Computed values

[DFT-r2SCAN] rhombohedral strontium tungsten oxide Sr₃WO₆ [R-3]: electron Frohlich coupling = 3.49, electron polaron binding = 253 meV, mean longitudinal polar phonon = 69 meV
[mBEEF] orthorhombic Ag₂InAsS₄ [Aem2] (remark: doubtful: it includes the strain energy of another functional's geometry): formation energy = -0.3 eV per atom